DFT results

1. Fe3Rh2Co3Ga2 (space group P4mm, No. 99): RPBE (remark: another spin order may be lower) magnetic moment 14.38 μB per formula unit
2. Yb2CdS4 (space group Fd-3m): AM05 magnetic moment 1.09 μB per formula unit
3. cobalt monosilicide (CoSi) (space group Pmmn, No. 59): RPBE magnetic moment 0.39 μB per formula unit
4. Gd2CN2O2 (space group P-3m1, No. 164): r2SCAN-L (remark: other calculations of this phase find no net moment) magnetic moment 14.0 μB per formula unit
5. TiReGe (space group P4/nmm, No. 129): DFT-r2SCAN magnetic moment 0.00 μB per formula unit
6. Ca2In (space group Pnma, No. 62): DFT-r2SCAN magnetic moment 0.00 μB per formula unit
7. Ga5Si (space group C2/m, No. 12): DFT-r2SCAN magnetic moment 0.00 μB per formula unit
8. PbCrSeO6 (space group C2, No. 5): DFT-r2SCAN magnetic moment 0.00 μB per formula unit